First-principles data

Within r2SCAN+rVV10 and r2SCAN, Ag2 Mg1 Se4 Si1 in I-42m is found to have a Fröhlich coupling constant α for electrons of 0.362, an electron polaron binding energy of 12 meV, a polaron-renormalized electron effective mass of 0.18 m_0 and an average LO phonon energy of 33 meV.
Within r2SCAN meta-GGA, Ca1 H4 N2 in P2_1/c is found to have a Fröhlich coupling constant α for electrons of 2.44, an electron polaron binding energy of 141 meV, a polaron-renormalized electron effective mass of 0.76 m_0, an αh of 4.92 and a binding energy of the hole polaron of 296 meV.
Within r2SCAN meta-GGA, Hg2 I1 Na1 O2 in P6_222 is found to have a Fröhlich coupling constant α for electrons of 1.93, an electron polaron binding energy of 41 meV, a polaron-renormalized electron effective mass of 0.64 m_0 and an average LO phonon energy of 21 meV.
Within r2SCAN meta-GGA, Ba2 Cl1 In1 O3 in P4/nmm is found to have a Fröhlich coupling constant α for electrons of 2.50, an electron polaron binding energy of 101 meV, a polaron-renormalized electron effective mass of 0.64 m_0, an αh of 4.45, a binding energy of the hole polaron of 185 meV and an average LO phonon energy of 39 meV.